DFT results

V_As in monoclinic KCu4AsS4 (space group P2_1, No. 4) was studied in r2SCAN with HSE06 band edges (remark: further charges may be stable), where its relaxation energy (electron capture at charge -1) equals 0.48 eV and its emission width at 300 K (electron capture at charge -1) equals 0.37 eV.